* NaRhTe2 in R-3m, #166: PET-MAD-S 1.6 (machine-learned potential) average volume per atom 25.1 Å3/atom
* HP2-silicon disulfide, S(Si) center, site 4e at 0.2 0.13 0.66: r2SCAN with HSE06 band edges (2-/-) level relative to the valence band maximum 2.69 eV, (2-/-) level's depth below the conduction band minimum 1.17 eV
* rock-salt dysprosium monoselenide: DFT (r2SCAN) compression modulus 89 GPa
* Ca2C3 in Pnnm, #58: DFT (PBEsol) formation energy -0.13 eV atom⁻¹
* La5Pt2 in C2/c: DFT (r2SCAN) ρλ along the worst axis 33.8 ×10⁻¹⁶ Ω m², spin polarization of the current 10 %
* Ge5C in P21, #4, +4.5% uniaxial strain along [010]: PET-MAD-S 1.6 (machine-learned potential) average volume per atom 17.5 Å3/atom
* In2CuAu3Sn3 in P3m1, #156, Mg(In) center (4-fold site), 1 in 8: DFT (r2SCAN) unit cell dimension a 4.587 angstrom, length of lattice vector c 11.20 angstrom, avg. dopant–NN distance (4 neighbors) 2.760 angstrom, change in average atomic volume -0.883 %
* rhombohedral LaAlO3 in R-3c, Si on Al's site next to a vacancy of Al: hybrid DFT (HSE06) M_tot (q = -2) 0 μ_B
* 87ZrO2·13TiO2 glass: r2SCAN+rVV10 (remark: a learned potential made the glass) minimum thermal conductivity κ_min at 300 K from the Cahill model 1.1 W/m-K, high-temperature minimum thermal conductivity (Cahill model) 1.3 W/m-K, longitudinal wave velocity 6.20 km/s, transverse sound velocity 3.17 km/s
* Sr2ZnS3 in Pnma: DFT (r2SCAN) average frequency weighted by the Sr partial VDOS 113 cm^-1, average frequency weighted by the Zn partial VDOS 147 cm^-1, average frequency weighted by the S partial VDOS 218 cm^-1
* 39.2B2O3·27.5Al2O3·33.3SiO2 glass: r2SCAN+rVV10 (remark: a learned potential made the glass) ε∞ 2.32, zero-frequency dielectric constant 4.87
* AgScTe2 in P2/m: r2SCAN+rVV10 hole effective mass mh* at 6° from the (100) normal 0.18 mₑ, hole mass along the b-axis 0.31 mₑ, hole effective mass mh* at 6° from [001] 1.0 mₑ
* Ni3RhZn4 in Pmmm, #47: DFT (r2SCAN) compression modulus 176 GPa
* MgMnF4 in Cmmm, #65: r2SCAN+U formation energy -3.39 eV atom⁻¹
* InAgSSe in R-3m, #166: MACE-MPA-0 (machine-learned potential) lowest optical phonon frequency at Γ (imaginary shown as negative) 19.79 cm^-1
* orthorhombic gadolinium aluminate: hybrid DFT (HSE06) static k value 18.7; vs measured: static permittivity = 18.4 (ceramic, at 10 GHz)
* TiNbCu2Si4 in P4mm, #99: DFT (r2SCAN) 3d-projected electron count per Ti site in the occupied bands 3.2, DOS-weighted average of E − EF over occupied Ti 3d states -2.00 eV, 4d-projected electron count per Nb site in the occupied bands 4.6, DOS-weighted average of E − EF over occupied Nb 4d states -2.78 eV, 3d-projected electron count per Cu site in the occupied bands 9.7, DOS-weighted average of E − EF over occupied Cu 3d states -3.81 eV
* Sc2CoPdC in P4/mmm, #123: r2SCAN with spin–orbit coupling MAE density 0.10 MJ/m³
* K4PtO4 in C2/m, #12: DFT (r2SCAN) magnetic moment per atom 0.00 Bohr magnetons per atom
* strontium manganite (SrMnO3) in Pm-3m, #221: r2SCAN+U F_vib(50 K) 61 meV per atom, F_vib(100 K) 59 meV per atom, F_vib(200 K) 51 meV per atom, F_vib(298 K) 34 meV per atom, F_vib(600 K) -55 meV per atom, F_vib(1000 K) -230 meV per atom
* FeTc2F8 in P-1, #2: r2SCAN+U shifted to the HSE06 gap theoretical onset energy in excess of the band gap Eg 0.03 eV, photon energy hν at the 10 per micron onset of direct absorption 3.05 eV, α_dir(589 nm) 0.00 per μm, photovoltaic efficiency limit of a 0.5 μm film from direct optical transitions 7.2 %
* Ni4Al3Si in R3, #146: DFT (r2SCAN) Ni–Si nearest-neighbor distance 2.28 angstrom, Ni–Al nearest-neighbor distance 2.40 angstrom
* cubic cesium tin triiodide in Pm-3m, #221: r2SCAN+rVV10 distance to the convex hull 27 meV per atom, energy of cohesion 2.76 eV atom⁻¹, mass density 4.51 g/cc, DFT+SOC formation energy -1.027 eV atom⁻¹
* ordered Hg0.8Cd0.2S in P3m1, #156, p-type conduction: r2SCAN with spin–orbit coupling (remark: The undoped crystal's own electrons and holes change the coefficient by 10 μV/K or more up to 10¹⁹ per cm³ at 300 K, up to 10²⁰ at 600 K and up to 10²⁰ at 900 K, and the second set's often at heavier doping and lower temperature too. Those values, of which some even have their sign reversed, hang on the gap, and on giving electrons and holes the same relaxation time. r2SCAN usually makes a gap too narrow) thermoelectric power at 900 K and a carrier density of 1e+18 cm⁻³ -88 μV/K, thermoelectric power at 900 K and a carrier density of 1e+19 cm⁻³ -51 μV/K, thermoelectric power at 900 K and a carrier density of 1e+20 cm⁻³ 214 μV/K, thermoelectric power at 900 K and a carrier density of 1e+21 cm⁻³ 132 μV/K
* Zr2N2Se in P63/mmc, #194, H(i) center, in the growth that favours it most: r2SCAN with HSE06 band edges (remark: further charges may be stable) defect formation energy at mid-gap 1.06 eV
* Au2AgGe in P4/mmm: DFT (r2SCAN) formation energy 0.08 eV atom⁻¹
* Sr2InSnO6 in P21/c, #14: DFT (r2SCAN) mean net atomic charge of Sr from Bader analysis 1.63 e, mean net atomic charge of In from Bader analysis 1.99 e, mean net atomic charge of Sn from Bader analysis 2.56 e, mean net atomic charge of O from Bader analysis -1.30 e
* ordered Mg0.25Zn0.75O in P-4m2, #115, +3% biaxial strain in the (001) plane: vdW-DF2 average volume per atom 13.0 Å3/atom
* AgInP2Se6 in P-31c, #163: r2SCAN+rVV10 hole effective mass mh* in the (001) plane 1.1 mₑ, hole effective mass along [001] 7.5 mₑ
* La10RuAl3 in P63/mmc: DFT (r2SCAN) magnitude of the Al quadrupole coupling constant 4.90 MHz, highest-frequency Al NQR line 1.40 MHz
* C26H31N3O6 in P1, #1: r2SCAN+rVV10 CBM effective mass 18.00 mₑ
* Sc2Ni2Ge in Immm: HSE03 lowest optical phonon frequency at Γ (imaginary shown as negative) 120.1 cm^-1